r2SCAN+rVV10 run on ScRbP₂S₇ (space group C2) finished: ΔE_f = -0.99 eV atom⁻¹
DFT-r2SCAN run on OsMo₂Ta₆ (space group C2/m) finished: zz component of the Mo electric-field-gradient tensor in its principal axis system = -1.78 ×10²¹ V/m², asymmetry parameter η of the Mo EFG tensor = 0.11, magnitude of e²qQ/h at the Mo site = 0.949 MHz, highest pure quadrupole resonance frequency of molybdenum = 0.284 MHz
the Bethe-Salpeter equation (on r2SCAN's bands) run on neodymium oxyfluoride (space group Pnma) finished: lowest singlet exciton binding energy from the Bethe–Salpeter equation = 0.728 eV, E(first bright exciton) − E(S_1) = 131 meV, energy difference ΔE between the first non-dark singlet state and the lowest singlet state = 102 meV, total oscillator strength density of the lowest-lying bright exciton = 1.56 per nm³, oscillator strength of the first bright exciton along its strongest polarization direction = 4.7 per nm³, exciton singlet–triplet splitting = 47.6 meV
DFT-r2SCAN run on NbAgNa₂Se₄ (space group I4̄2m) finished: in-plane electron effective mass m*_ab = 1.9 m₀, electron effective mass along [001] = 1.2 m₀